Calculations on Ta3W2Cr in Cmmm, #65 with DFT (r2SCAN) yield a unit cell volume of 391.0 Å³ and a number of atoms in the cell of 24.
Calculations on In4AlAs2Sb3 in Imm2, #44 with DFT-PBEsol yield a volume of the unit cell of 616.4 Å³ and a number of atoms in the cell of 20.
With r2SCAN+rVV10, we obtain for Cs2NiO3 in C2/m, #12 a unit cell volume (Z = 4) of 508.6 Å³.
Calculations on Cs2IrOCl5 in I4mm with DFT (r2SCAN) yield a unit cell volume (Z = 2) of 538.0 Å³.